DFT results

formula & space group & theory & result & measured \\
\hline
Sr2RhPdBi4 & No. 38 & r2SCAN+rVV10 & energy above the convex hull 51 meV/atom; crystal binding energy relative to isolated atoms 3.65 eV per atom; total DOS at the Fermi energy 0.38 per eV per atom; bare electronic specific heat coefficient γ 7.20 mJ/(mol K²); ρ_calc 8.79 g/cm³; ΔE_f with SOC -0.572 eV per atom & - \\
YPb2 & No. 63 & DFT (r2SCAN) & energy above the convex hull 0.0 meV/atom; crystal binding energy relative to isolated atoms 3.76 eV per atom; total DOS at the Fermi energy 0.45 per eV per atom; bare electronic specific heat coefficient γ 3.21 mJ/(mol K²); ρ_calc 9.77 g/cm³; ΔE_f with SOC -0.537 eV per atom & YPb2 (phase not stated): formation enthalpy -111.7 kJ/mol (direct isoperibol calorimetry) \\
Ni3Cu & Cmmm & DFT (r2SCAN) & energy above the convex hull 97 meV/atom; crystal binding energy relative to isolated atoms 4.37 eV per atom; total DOS at the Fermi energy 0.97 per eV per atom; bare electronic specific heat coefficient γ 9.12 mJ/(mol K²); ρ_calc 9.21 g/cm³ & - \\
ZrCuGeAs & No. 129 & DFT (r2SCAN) & energy above the convex hull 76 meV/atom; crystal binding energy relative to isolated atoms 4.67 eV per atom; total DOS at the Fermi energy 0.25 per eV per atom; bare electronic specific heat coefficient γ 2.32 mJ/(mol K²); ρ_calc 7.53 g/cm³ & - \\
LaPt2SbAs & No. 129 & DFT (r2SCAN) & energy above the convex hull 42 meV/atom; crystal binding energy relative to isolated atoms 5.18 eV per atom; total DOS at the Fermi energy 0.28 per eV per atom; bare electronic specific heat coefficient γ 3.30 mJ/(mol K²); ρ_calc 11.27 g/cm³; ΔE_f with SOC -1.012 eV per atom & - \\
La3NiAg & No. 12 & DFT (r2SCAN) & energy above the convex hull 39 meV/atom; crystal binding energy relative to isolated atoms 4.06 eV per atom; total DOS at the Fermi energy 0.99 per eV per atom; bare electronic specific heat coefficient γ 11.70 mJ/(mol K²); ρ_calc 7.00 g/cm³ & - \\
V8Cr & No. 139 & DFT (r2SCAN) & energy above the convex hull 10 meV/atom; crystal binding energy relative to isolated atoms 4.53 eV per atom; total DOS at the Fermi energy 1.27 per eV per atom; bare electronic specific heat coefficient γ 27.00 mJ/(mol K²); ρ_calc 6.45 g/cm³ & - \\
CaAu6 & No. 15 & DFT (r2SCAN) & energy above the convex hull 0.0 meV/atom; crystal binding energy relative to isolated atoms 3.62 eV per atom; total DOS at the Fermi energy 0.30 per eV per atom; bare electronic specific heat coefficient γ 4.90 mJ/(mol K²); ρ_calc 14.9 g/cm³; ΔE_f with SOC -0.389 eV per atom & - \\
LaPd2SbAs & No. 129 & DFT (r2SCAN) & energy above the convex hull 0.0 meV/atom; crystal binding energy relative to isolated atoms 4.52 eV per atom; total DOS at the Fermi energy 0.32 per eV per atom; bare electronic specific heat coefficient γ 3.70 mJ/(mol K²); ρ_calc 8.53 g/cm³; ΔE_f with SOC -1.008 eV per atom & - \\
V2FePt8 & No. 12 & DFT (r2SCAN) & energy above the convex hull 48 meV/atom; crystal binding energy relative to isolated atoms 5.83 eV per atom; total DOS at the Fermi energy 0.79 per eV per atom; bare electronic specific heat coefficient γ 20.5 mJ/(mol K²); ρ_calc 17.63 g/cm³; ΔE_f with SOC -0.408 eV per atom & - \\
SrAgGe2 & No. 11 & DFT (r2SCAN) & energy above the convex hull 41 meV/atom; crystal binding energy relative to isolated atoms 3.52 eV per atom; total DOS at the Fermi energy 0.24 per eV per atom; bare electronic specific heat coefficient γ 2.24 mJ/(mol K²); ρ_calc 6.12 g/cm³ & - \\
CaY2Au6 & No. 191 & DFT (r2SCAN) & energy above the convex hull 79 meV/atom; crystal binding energy relative to isolated atoms 4.22 eV per atom; total DOS at the Fermi energy 0.55 per eV per atom; bare electronic specific heat coefficient γ 11.61 mJ/(mol K²); ρ_calc 11.78 g/cm³; ΔE_f with SOC -0.804 eV per atom & - \\
Fe3Ti(PO4)6 & No. 146 & r2SCAN+U & energy above the convex hull 157 meV/atom; total DOS at the Fermi energy 0.25 per eV per atom; bare electronic specific heat coefficient γ 20.1 mJ/(mol K²); ρ_calc 2.77 g/cm³ & - \\
MnPtAuZn & No. 99 & DFT (r2SCAN) & energy above the convex hull 8 meV/atom; crystal binding energy relative to isolated atoms 3.94 eV per atom; total DOS at the Fermi energy 0.27 per eV per atom; bare electronic specific heat coefficient γ 2.52 mJ/(mol K²); ρ_calc 14.02 g/cm³; ΔE_f with SOC -0.482 eV per atom & - \\
Ba2Sn4Bi5 & C2/m & r2SCAN+rVV10 & energy above the convex hull 134 meV/atom; crystal binding energy relative to isolated atoms 3.13 eV per atom; total DOS at the Fermi energy 0.48 per eV per atom; bare electronic specific heat coefficient γ 12.5 mJ/(mol K²); ρ_calc 7.83 g/cm³; ΔE_f with SOC -0.312 eV per atom & - \\
SrAuBi3 & No. 31 & r2SCAN+rVV10 & energy above the convex hull 120 meV/atom; crystal binding energy relative to isolated atoms 3.06 eV per atom; total DOS at the Fermi energy 0.32 per eV per atom; bare electronic specific heat coefficient γ 3.80 mJ/(mol K²); ρ_calc 9.67 g/cm³; ΔE_f with SOC -0.366 eV per atom & - \\
Sr3Rh4Si4 & No. 217 & DFT (r2SCAN) & energy above the convex hull 43 meV/atom; crystal binding energy relative to isolated atoms 5.03 eV per atom; total DOS at the Fermi energy 0.39 per eV per atom; bare electronic specific heat coefficient γ 10.0 mJ/(mol K²); ρ_calc 6.04 g/cm³ & - \\
Pd3Sn2Sb & No. 63 & DFT (r2SCAN) & energy above the convex hull 4 meV/atom; crystal binding energy relative to isolated atoms 4.04 eV per atom; total DOS at the Fermi energy 0.47 per eV per atom; bare electronic specific heat coefficient γ 6.60 mJ/(mol K²); ρ_calc 9.28 g/cm³; ΔE_f with SOC -0.471 eV per atom & - \\
Y2Co2B2CN & P4mm & DFT (r2SCAN) & energy above the convex hull 35 meV/atom; crystal binding energy relative to isolated atoms 6.11 eV per atom; total DOS at the Fermi energy 0.42 per eV per atom; bare electronic specific heat coefficient γ 7.92 mJ/(mol K²); ρ_calc 6.15 g/cm³ & - \\
Cs2CrU2S6 & C2/m & r2SCAN+rVV10 & energy above the convex hull 56 meV/atom; crystal binding energy relative to isolated atoms 4.82 eV per atom; total DOS at the Fermi energy 0.27 per eV per atom; bare electronic specific heat coefficient γ 7.0 mJ/(mol K²); ρ_calc 5.03 g/cm³ & - \\
Mo5NiIr4 & No. 123 & DFT (r2SCAN) & energy above the convex hull 55 meV/atom; crystal binding energy relative to isolated atoms 6.35 eV per atom; total DOS at the Fermi energy 0.62 per eV per atom; bare electronic specific heat coefficient γ 14.6 mJ/(mol K²); ρ_calc 15.05 g/cm³; ΔE_f with SOC -0.224 eV per atom & - \\
Y2RuGa8 & No. 123 & DFT (r2SCAN) & energy above the convex hull 45 meV/atom; crystal binding energy relative to isolated atoms 3.91 eV per atom; total DOS at the Fermi energy 0.27 per eV per atom; bare electronic specific heat coefficient γ 7.0 mJ/(mol K²); ρ_calc 6.86 g/cm³ & - \\
Au8Sn & No. 71 & DFT (r2SCAN) & energy above the convex hull 41 meV/atom; crystal binding energy relative to isolated atoms 3.39 eV per atom; total DOS at the Fermi energy 0.32 per eV per atom; bare electronic specific heat coefficient γ 6.84 mJ/(mol K²); ρ_calc 17.26 g/cm³; ΔE_f with SOC 0.017 eV per atom & - \\
ErMgPd & No. 189 & DFT (r2SCAN) & energy above the convex hull 0.0 meV/atom; total DOS at the Fermi energy 0.73 per eV per atom; bare electronic specific heat coefficient γ 5.16 mJ/(mol K²); ρ_calc 7.85 g/cm³ & - \\
Hf2IrSi2 & P4/mbm & DFT (r2SCAN) & energy above the convex hull 0.0 meV/atom; crystal binding energy relative to isolated atoms 6.88 eV per atom; total DOS at the Fermi energy 0.41 per eV per atom; bare electronic specific heat coefficient γ 4.85 mJ/(mol K²); ρ_calc 12.45 g/cm³; ΔE_f with SOC -1.037 eV per atom & - \\
Ba5SrIn3 & No. 193 & DFT (r2SCAN) & energy above the convex hull 39 meV/atom; crystal binding energy relative to isolated atoms 2.53 eV per atom; total DOS at the Fermi energy 1.12 per eV per atom; bare electronic specific heat coefficient γ 23.85 mJ/(mol K²); ρ_calc 4.86 g/cm³ & - \\
ZrAgZnSn & Pmmm & DFT (r2SCAN) & energy above the convex hull 40 meV/atom; crystal binding energy relative to isolated atoms 3.61 eV per atom; total DOS at the Fermi energy 0.33 per eV per atom; bare electronic specific heat coefficient γ 3.08 mJ/(mol K²); ρ_calc 8.34 g/cm³; ΔE_f with SOC -0.285 eV per atom & - \\
Lu5Sn3O & P63/mcm & DFT (r2SCAN) & energy above the convex hull 26 meV/atom; crystal binding energy relative to isolated atoms 5.11 eV per atom; total DOS at the Fermi energy 0.31 per eV per atom; bare electronic specific heat coefficient γ 6.48 mJ/(mol K²); ρ_calc 10.29 g/cm³; ΔE_f with SOC -1.299 eV per atom & - \\
Y4Ru3Pd & No. 123 & DFT (r2SCAN) & energy above the convex hull 12 meV/atom; crystal binding energy relative to isolated atoms 5.42 eV per atom; total DOS at the Fermi energy 0.49 per eV per atom; bare electronic specific heat coefficient γ 9.20 mJ/(mol K²); ρ_calc 7.96 g/cm³ & - \\
CaPd3Si2 & No. 74 & DFT (r2SCAN) & energy above the convex hull 0.0 meV/atom; crystal binding energy relative to isolated atoms 4.77 eV per atom; total DOS at the Fermi energy 0.35 per eV per atom; bare electronic specific heat coefficient γ 4.98 mJ/(mol K²); ρ_calc 6.87 g/cm³ & - \\
Sc3Pd3In2Sn & Amm2 & DFT (r2SCAN) & energy above the convex hull 0.0 meV/atom; crystal binding energy relative to isolated atoms 4.45 eV per atom; total DOS at the Fermi energy 0.45 per eV per atom; bare electronic specific heat coefficient γ 9.63 mJ/(mol K²); ρ_calc 7.67 g/cm³; ΔE_f with SOC -0.846 eV per atom & - \\
La2Ni2Al3 & No. 12 & DFT (r2SCAN) & energy above the convex hull 41 meV/atom; crystal binding energy relative to isolated atoms 4.53 eV per atom; total DOS at the Fermi energy 0.69 per eV per atom; bare electronic specific heat coefficient γ 11.34 mJ/(mol K²); ρ_calc 5.71 g/cm³ & - \\